Computed values

Hf<sub>3</sub>Co<sub>2</sub>Zn (P4/mmm, no. 123) was studied in r2SCAN + spin-orbit coupling, where its Co orbital moment for magnetization along the c axis equals 0.071 Bohr magnetons and its cobalt orbital moment m<sub>orb</sub> for S ∥ a equals 0.069 Bohr magnetons. Within r2SCAN + spin-orbit coupling, Mn<sub>2</sub>FeN<sub>2</sub> (I4/mmm, no. 139) is found to have a Mn orbital moment for magnetization along the c axis of -0.004 Bohr magnetons, a Fe orbital moment for magnetization along the c axis of 0.092 Bohr magnetons, a N orbital moment for magnetization along the c axis of -0.004 Bohr magnetons, a manganese orbital moment m<sub>orb</sub> for S ∥ a of -0.002 Bohr magnetons, an iron orbital moment m<sub>orb</sub> for S ∥ a of 0.024 Bohr magnetons and a nitrogen orbital moment m<sub>orb</sub> for S ∥ a of 0.001 Bohr magnetons. Within r2SCAN + spin-orbit coupling, MnRuIr4 (Pmmm) is found to have a manganese orbital moment m<sub>orb</sub> for S ∥ a of 0.092 Bohr magnetons and a Mn orbital moment for magnetization along the c axis of 0.074 Bohr magnetons. CrRuIr2 (Pmm2) was studied in r2SCAN + spin-orbit coupling, where its Cr orbital moment for magnetization along the c axis equals 0.050 Bohr magnetons and its chromium orbital moment m<sub>orb</sub> for S ∥ a equals 0.061 Bohr magnetons. Within r2SCAN + spin-orbit coupling, Hf2Ni9Zn (P4/mmm) is found to have a Hf orbital moment for magnetization along the c axis of -0.002 Bohr magnetons and a hafnium orbital moment m<sub>orb</sub> for S ∥ a of -0.002 Bohr magnetons. Within r2SCAN + spin-orbit coupling, Na2Mn(AsO4)(CO3) (P21/m) is found to have an orbital moment μ<sub>L</sub> of Mn for spins parallel to [1 0 −0.29] of -0.023 Bohr magnetons. BaTiCuAs<sub>2</sub> (I-4m2, no. 119) was studied in r2SCAN + spin-orbit coupling, where its Ti orbital moment for magnetization along the c axis equals -0.010 Bohr magnetons. Within r2SCAN + spin-orbit coupling, V<sub>12</sub>CrGa<sub>3</sub> (Pmmm, no. 47) is found to have a Cr orbital moment for magnetization along the c axis of -0.016 Bohr magnetons. Within r2SCAN + spin-orbit coupling, Ti<sub>3</sub>CoNi<sub>2</sub> (P4/mmm, no. 123) is found to have a Co orbital moment for magnetization along the c axis of 0.038 Bohr magnetons, a cobalt orbital moment m<sub>orb</sub> for S ∥ a of 0.039 Bohr magnetons and a nickel orbital moment m<sub>orb</sub> for S ∥ a of 0.004 Bohr magnetons. Ni<sub>2</sub>Pd<sub>6</sub>Zn (Fmmm, no. 69) was studied in r2SCAN + spin-orbit coupling, where its nickel orbital moment m<sub>orb</sub> for S ∥ a equals 0.078 Bohr magnetons. Within r2SCAN + spin-orbit coupling, Zr2Fe5AlB2 (Pbam) is found to have a Zr orbital moment for magnetization along the c axis of -0.001 Bohr magnetons and a m<sub>orb</sub>(Zr) for M ∥ b of -0.003 Bohr magnetons. Fe<sub>2</sub>Ni (Pnma, no. 62) was studied in r2SCAN + spin-orbit coupling, where its Ni orbital moment for magnetization along the c axis equals 0.053 Bohr magnetons. Within r2SCAN + spin-orbit coupling, Zr<sub>3</sub>Co<sub>8</sub>Cu (R3m, no. 160) is found to have a Cu orbital moment for magnetization along the c axis of 0.003 Bohr magnetons and a copper orbital moment m<sub>orb</sub> for S ∥ a of 0.003 Bohr magnetons. RbFeRu2O8 (C2/m) was studied in r2SCAN + spin-orbit coupling, where its m<sub>orb</sub>(Fe) for M ∥ b equals 0.032 Bohr magnetons and its m<sub>orb</sub>(Ru) for M ∥ b equals -0.047 Bohr magnetons. Within r2SCAN + spin-orbit coupling, KCuVBr<sub>5</sub> (C2/c, no. 15) is found to have a m<sub>orb</sub>(Cu) for M ∥ b of 0.012 Bohr magnetons and a m<sub>orb</sub>(V) for M ∥ b of -0.030 Bohr magnetons. Within r2SCAN + spin-orbit coupling, Zr<sub>2</sub>Ni<sub>9</sub>Cu (P4/mmm, no. 123) is found to have a Cu orbital moment for magnetization along the c axis of 0.003 Bohr magnetons and a copper orbital moment m<sub>orb</sub> for S ∥ a of 0.003 Bohr magnetons. Sc2Fe3Al (P63/mmc) was studied in r2SCAN + spin-orbit coupling, where its Sc orbital moment for magnetization along the c axis equals -0.003 Bohr magnetons and its scandium orbital moment m<sub>orb</sub> for S ∥ a equals -0.002 Bohr magnetons. CrRuF<sub>6</sub> (R-3, no. 148) was studied in r2SCAN + spin-orbit coupling, where its Cr orbital moment for magnetization along the c axis equals -0.017 Bohr magnetons, its Ru orbital moment for magnetization along the c axis equals 0.005 Bohr magnetons, its chromium orbital moment m<sub>orb</sub> for S ∥ a equals -0.026 Bohr magnetons and its ruthenium orbital moment m<sub>orb</sub> for S ∥ a equals 0.102 Bohr magnetons. Cr<sub>4</sub>GaC<sub>2</sub>P (P-6m2, no. 187) was studied in r2SCAN + spin-orbit coupling, where its P orbital moment for magnetization along the c axis equals 0.003 Bohr magnetons and its phosphorus orbital moment m<sub>orb</sub> for S ∥ a equals 0.000 Bohr magnetons. Within r2SCAN + spin-orbit coupling, CrMn<sub>2</sub>Co (P4/mmm, no. 123) is found to have a Co orbital moment for magnetization along the c axis of 0.046 Bohr magnetons and a cobalt orbital moment m<sub>orb</sub> for S ∥ a of 0.046 Bohr magnetons. TaCoPd2 (Amm2) was studied in r2SCAN + spin-orbit coupling, where its cobalt orbital moment m<sub>orb</sub> for S ∥ a equals 0.070 Bohr magnetons. Within r2SCAN + spin-orbit coupling, AgCrTe<sub>2</sub> (R3m, no. 160) is found to have a Cr orbital moment for magnetization along the c axis of 0.027 Bohr magnetons. Mn2FeAuN (P4/mmm) was studied in r2SCAN + spin-orbit coupling, where its gold orbital moment m<sub>orb</sub> for S ∥ a equals 0.067 Bohr magnetons and its nitrogen orbital moment m<sub>orb</sub> for S ∥ a equals -0.002 Bohr magnetons. Ni<sub>2</sub>RuIr<sub>2</sub> (Immm, no. 71) was studied in r2SCAN + spin-orbit coupling, where its m<sub>orb</sub>(Ru) for M ∥ b equals -0.002 Bohr magnetons.